DFT results

amorphous Ge32S37Se31; DFT (r2SCAN) (remark: a learned potential made the glass); static relative permittivity: 6.621
SmPdZn (P-62m); DFT (r2SCAN); E_f: -0.75 eV per atom
MnV5Cr2 (I4/mmm); DFT (LDA); average DOS within approximately ±0.2 eV of the Fermi level: 1.062 states/eV per atom
Heusler Co₂FeGe (Fm-3m, #225); DFT (r2SCAN); cobalt phonon band centre: 214 cm-1; iron phonon band centre: 221 cm-1; germanium phonon band centre: 192 cm-1
CaAcAgTe₃ (P2₁/m, #11), Te vacancy defect, atomic position 2e: 0.75, 0.25, 0.99; r²SCAN+rVV10 with HSE06 band edges (remark: further charges may be stable); zero-phonon line for electron capture in charge state +1: 0.85 eV; lattice reorganization energy λ (e⁻ capture, initial q = +1): 0.43 eV; average phonon energy ⟨ħω⟩ for electron trapping at a defect of charge +1: 12 meV; S (Huang–Rhys, lower bound) for e⁻ capture at q = +1: 36.0; classical energy barrier to non-radiative electron capture by the defect in charge state +1: 0.10 eV; emission maximum assuming radiative electron capture by a center of charge +1: 0.42 eV
La8CuAg2 (C2/m); DFT (r2SCAN); V/N: 30.9 Å3/atom
TiSnSe₂ (P-6m2, #187); DFT (r2SCAN); magnetization: 0.086 T; spin polarization at the Fermi level: 66 %
Mg3Pd2Ga3 (Cmcm); DFT (r2SCAN); intensity reflection coefficient at 450 nm: 58 %; intensity reflection coefficient at 550 nm: 70 %; intensity reflection coefficient at 633 nm: 75 %; intensity reflection coefficient at 650 nm: 77 %
NaInW2O8 (P2/c); DFT (r2SCAN) (remark: without LO-TO splitting); ω_max(Γ): 991 cm-1
Ag₃InBr₂F₆ (C2/m, #12); hybrid DFT (HSE06); computed energy band gap: 0.24 eV
Rh₂Ga (P6₃/mmc, #194); DFT (r2SCAN); dip position in the reflection spectrum: 690 nm; minimum reflectance of the dip: 58 %
RuIr₄Ga₅ (P4/mmm, #123); DFT (r2SCAN); V/N: 13.7 Å3/atom
LiGaH₃ (P2₁/c, #14); DFT (r2SCAN); Bader volume averaged over Li sites: 3.9 Å3; Bader volume averaged over Ga sites: 18.6 Å3; Bader volume averaged over H sites: 12.0 Å3
film of rhombohedral Sb₂Te₂Se(0001) on orthorhombic Ba₂ZnSb₂(010); r²SCAN+rVV10; work of separation: 0.489 J/m^2; shortest interatomic distance across the interface: 3.51 Å; dipole-induced potential shift at the interface: 1.10 eV
MnNb2S6 (C2/m); r²SCAN+rVV10; Pugh ratio (K/G): 1.53; longitudinal sound velocity vL: 4.52 km/s; shear wave velocity: 2.67 km/s; mean sound velocity vm: 2.96 km/s; θD: 328 K; minimum lattice thermal conductivity κ_min: 0.76 W/(m·K)
Mg₂HgZnSe₄ (I-42m, #121); r²SCAN+SOC; intrinsic Seebeck coefficient along the a axis at 900 K: -632 μV/K; Seebeck coefficient Sc of the undoped material at 900 K: -619 μV/K